Calculated properties

[r2SCAN with HSE06 band edges] Zn3Cd gate on amorphous HfO2 (remark: a learned potential made the glass; doubtful): Schottky barrier Φp = 4.093 eV
[r2SCAN+rVV10 with HSE06 band edges] Os (0001)/monolayer Bi2Se3 (remark: the sheet didn't stay whole; this method failed a lab check: a barrier's change between two contacts, against spectra): Schottky barrier Φp = 1.24 eV